First-principles data

BLYP predicts that Si-wadeite (K<sub>2</sub>Si<sub>4</sub>O<sub>9</sub>) has a cell volume of 383.4 Å³ and a number of atoms in the cell of 30.